Simulation summary

[r2SCAN] K2CuNbSe4 [Fddd]: unit cell volume (Z = 8) = 1888 Å³
[LDA] Cs2W3O9(TeO3) [P63, no. 173]: unit cell volume (36 atoms) = 547.9 Å³